## InTa0.5Nb0.5O4 (space group P2/c), randomly mixed alloy
r2SCAN results
mean atomic volume: 12.1 Å^3/atom

## BaSbF5 (space group Pbcm)
HSE06 results
calculated bandgap energy: 6.13 eV

## LaAuAl3 (space group I4mm)
PBEsol + spin-orbit coupling results
intrinsic resistivity at 300 K: 15.0 micro-ohm cm

## Cs2Ag3CeF12 (space group C2)
r2SCAN results
a-axis electron effective mass: 2.4 m_0
conduction-band effective mass along b: 6.2 m_0

## Pd8Te (space group I4/mmm)
optB88-vdW results
DOS within ~0.2 eV of EF: 1.056 states/eV per atom

## Ni7Si2Sb (space group I4/mmm)
r2SCAN results
Re εr at 633 nm wavelength: -6.3
imaginary part of the dielectric function at 633 nm: 19

## Ag2CdP2S6 (space group C2/c), sheet, 1 layer
HSE06+D3 results
cleavage energy: 0.26 J/m2

## Ti3Mo (space group Amm2)
PBEsol results
min. optical phonon freq. at Γ (imag. as negative): 84.62 cm⁻¹

## cubic C(110)/CdZnTe2(100) [zincblende (110)] junction
r2SCAN+rVV10 results
shortest interatomic distance across the interface: 2.03 angstrom

## ScPdSn (space group P-62m)
r2SCAN results
average Bader charge of Sc: 1.55 e
average Bader charge of Pd: -0.94 e
average Bader charge of Sn: -0.61 e

## HfTiCuZn (space group F-43m)
r2SCAN results
absolute value of the spin moment μS at the Ti site (SOC included): 0.96 μB

## Sc6Zr3In (space group P21/m)
r2SCAN results
occupation n_3d per Sc atom: 1.8
EF-referenced center of mass of the occupied Sc 3d partial DOS: -0.96 eV
occupation n_4d per Zr atom: 3.3
EF-referenced center of mass of the occupied Zr 4d partial DOS: -1.11 eV
occupation n_5s per In atom: 1.3
EF-referenced center of mass of the occupied In 5s partial DOS: -5.63 eV

## ScTiNO2 (space group I212121)
HSE06 results
mean atomic volume: 10.7 Å^3/atom

## Y4Si2O7S3 (space group I41/amd), (001) surface, ending in half a plane of S over 4 O
r2SCAN results
displacement of surface sulfur atoms away from the middle of the slab: -0.18 angstrom

## dimercury(I) monofluorophosphate (Hg2PO3F) (space group Ibam)
r2SCAN + spin-orbit coupling results
spin splitting of the valence band: 0.00 meV
valence-band spin-splitting constant: 0.00 eV Å
spin-splitting energy ΔE (CB): 0.00 meV
spin-splitting parameter α of the conduction band: 0.00 eV Å

## Rb3B6O10Cl (space group R3m)
r2SCAN results
effective mass of electrons: 0.51 m_0